Computed values

InPt5Si (P4/mmm) was studied in PBEsol+SOC, where its a-axis resistivity at room temperature equals 20 μΩ-cm and its resistivity parallel to c at room temperature equals 35 μΩ-cm.
InPt3Y2Si4 (P-4m2) was studied in r2SCAN meta-GGA (remark: metallic, and in good metals electrons carry most of the heat), where its Pugh ratio (K/G) equals 3.06, its longitudinal wave velocity equals 4.75 km s⁻¹, its vt equals 2.26 km s⁻¹, its vm equals 2.55 km s⁻¹, its TD equals 290 K and its minimum lattice contribution to the thermal conductivity equals 0.75 W/(m K).
Within r2SCAN meta-GGA, a random mixed crystal of Cu2Zn0.75Co0.25GeS4 (I-42m) is found to have a mean nearest-neighbour Zn–S distance of 2.35 Å and a mean nearest-neighbour Co–S distance of 2.29 Å.
Electrons in CoAs2 (Pnnm) was studied in HSE06+SOC, where its Seebeck coefficient at 900 K and a carrier concentration of 1e+18 cm⁻³ equals -4 μV K⁻¹, its Seebeck coefficient at 900 K and a carrier concentration of 1e+19 cm⁻³ equals -4 μV K⁻¹, its Seebeck coefficient at 900 K and a carrier concentration of 1e+20 cm⁻³ equals -5 μV K⁻¹ and its Seebeck coefficient at 900 K and a carrier concentration of 1e+21 cm⁻³ equals -8 μV K⁻¹.
germanium diselenide (I41/amd) was studied in DFT-LDA, where its minimum optical phonon frequency ω_min at the Γ point (imaginary modes negative) equals 31.98 cm⁻¹.
Within DFT (PBEsol), a neutral Cl vacancy in Cs2PtCl2Br2 (Pmm2) (28-atom cell) is found to have a total magnetization of the cell of 1 μB and a largest on-site spin moment of 0.450 μB.
ordered Mg1.5Zn0.5Cu (P4/mmm) was studied in r2SCAN meta-GGA, where its unscreened plasma frequency equals 8.00 eV, its Fermi-surface rms average of vF equals 11.8 ×10⁵ m/s, its resistivity–mean free path product (ρλ) equals 9.57 ×10⁻¹⁶ Ω m², its lowest free-carrier plasma energy equals 7.87 eV, its Drude plasma energy (maximum over directions) equals 8.06 eV and its product of bulk resistivity and mean free path (ρ0λ) along the optimal axis equals 9.38 ×10⁻¹⁶ Ω m².
Within r2SCAN meta-GGA, Co6GdLaB4 (P6/mmm) is found to have a DOS within ~0.4 eV of EF of 0.364 states/eV per atom, a spin polarization P close to the Fermi level of 5.09 % and a largest on-site spin moment of 6.976 μB.
Within r²SCAN+rVV10, the Ho (10-10) (P63/mmc)/HoS (100) (Fm-3m) interface is found to have a work of separation of 1.42 J/m², a shortest interatomic distance across the interface of 2.67 Å and a ΔΦ (film relative to the substrate) of 1.10 eV.
ordered Mg0.2Hg0.8S0.2Te0.8 (Imm2) was studied in MACE-MPA-0 (machine-learned potential), where its minimum optical phonon frequency ω_min at the Γ point (imaginary modes negative) equals 18.68 cm⁻¹.
the Hg0.3125Zn0.6875Se0.875Te0.125/ZnTe heterojunction, (001) orientation, at the in-plane lattice constant of ZnTe was studied in HSE06+SOC, where its CBO (second layer relative to the first layer) equals 1.318 eV, its VBO (first layer relative to the second layer) equals -0.245 eV, its calculated band gap of the first layer equals 0.916 eV and its calculated band gap of the second layer equals 1.989 eV.
Within HSE12s, La3P2S (P-3m1) is found to have a volume per atom of 26.9 Å³ per atom.
In3Ag2Y2 (C2/m) was studied in r2SCAN meta-GGA, where its average net Bader charge per Y atom equals 1.61 e, its average net Bader charge per Ag atom equals -1.04 e and its average net Bader charge per In atom equals -0.38 e.
holmium hydroxide (P63/m) was studied in r2SCAN meta-GGA, where its Ho phonon band center equals 133 cm⁻¹, its O phonon band center equals 404 cm⁻¹ and its H phonon band center equals 1619 cm⁻¹.
MoZr6Sb2 (P-62m) was studied in r2SCAN meta-GGA, where its incompressibility equals 116 GPa.
Within r²SCAN+U, InFeAc2O6 (C2/m) is found to have a hole effective mass perpendicular to the bc plane of 0.70 m₀, a mh* along c of 1.3 m₀ and a hole effective mass along the b axis of 1.3 m₀.
Pnma Na2S5(011) on F-43m ZnS(110) was studied in r²SCAN+rVV10, where its work of separation equals 0.20 J/m², its shortest interatomic distance across the interface equals 2.54 Å and its interface dipole barrier equals -0.50 eV.
NbSe2Cl2(001) (P-1) was studied in r²SCAN+rVV10, where its valence band maximum below the vacuum level equals 5.46 eV.
Within r2SCAN meta-GGA, ilmenite-type MgSnO3 (R-3) is found to have an energy above the convex hull of 9 meV atom⁻¹, a cohesion energy of 5.01 eV atom⁻¹, a crystallographic density Dx of 5.62 g/cm³ and a DFT+SOC formation energy of -2.305 eV atom⁻¹.
Within HSE06+D3(BJ), a vanadium atom occupying a tantalum lattice site in tantalum disulfide (R-3m) (1 in 8) is found to have a largest on-site spin moment of 1.819 μB.
Within r²SCAN+rVV10, GaCdCl5 (C2/c) is found to have an energy above the convex hull of 52 meV atom⁻¹, a cohesion energy of 2.92 eV atom⁻¹ and a crystallographic density Dx of 3.13 g/cm³.
Mn2La2O3Se2(103) (I4/mmm) (top layer MnO, then Se, from the bulk band edges) was studied in HSE06 hybrid DFT, where its CBM depth below vacuum equals 2.05 eV.
Within r2SCAN meta-GGA, ordered KHf0.5Zr1.5N3 (Amm2) is found to have a G-modulus of 60 GPa and an E-modulus of 158 GPa.
Within r2SCAN meta-GGA, Sn3Lu5O (P63/mcm) is found to have a D(EF) of 0.31 per eV per atom.
Within HSE06 hybrid DFT, Ag on Zn's site next to Mg on Zn's site in wurtzite ZnO (P63mc) is found to have a net spin moment at charge +1 of 2 μB, a net spin moment at charge 0 of 1 μB and a net spin moment at charge -1 of 0 μB.
Ni9FeZr2 (P4/mmm) was studied in HISS, where its calculated bandgap equals 0.00 eV.
Within MACE-MPA-0 (machine-learned potential), PbSnBe2PAs3 (P1) is found to have a Hill shear modulus of 31.41 GPa, a Young's modulus (Voigt–Reuss–Hill average) of 81.62 GPa, a highest Γ-point phonon frequency of the simulation cell of 549.1 cm⁻¹, a Poisson's ratio νH in the Hill approximation of 0.299, a longitudinal sound velocity vl (polycrystalline) of 4.446 km s⁻¹ and a transverse sound velocity vt of the polycrystalline aggregate of 2.379 km s⁻¹.
A substitutional indium atom (InC) in carbon (Fd-3m) was studied in DD-RSH-CAM, where its ZPL of the conduction-band-to-defect transition (initial charge state 0) equals 3.75 eV and its average vibrational quantum for electron capture by a centre of charge 0 equals 137 meV.
Within r2SCAN meta-GGA, a dilute Ir impurity in hexagonal SnMn3 (P63/mmc) (remark: it replaces Sn) is found to have a dissolution energy at saturation of 0.32 eV and a volume change ΔV of -7.4 Å³ per solute atom.
NiTi2B2 (Cmmm) was studied in r2SCAN meta-GGA, where its ρλ along the worst axis equals 28.9 ×10⁻¹⁶ Ω m².
Cs4Pa3UO12 (Im-3m) was studied in r2SCAN meta-GGA, where its Cs 5p PDOS per atom integrated over occupied states equals 5.9, its occupied Cs 5p band centre relative to the VBM equals -7.64 eV, its Pa 6d PDOS per atom integrated over occupied states equals 1.6, its occupied Pa 6d band centre relative to the VBM equals -4.28 eV, its Pa 5f PDOS per atom integrated over occupied states equals 1.5 and its occupied Pa 5f band centre relative to the VBM equals -3.01 eV.
Within r²SCAN+rVV10, H10B2N2 (Pc) is found to have a G-modulus of 7.5 GPa, an E-modulus of 19.8 GPa, a Poisson's coefficient ν of 0.32, a crystallographic density Dx of 0.98 g/cm³, a bulk modulus (K) of 16.6 GPa and a Ranganathan–Ostoja-Starzewski anisotropy index of 4.6.